Calculated properties

Al2 Mg1 O6 Sn1 (P$\bar{3}$m1, no. 164) | SevenNet-0 (machine-learned potential) | incompressibility 60 GPa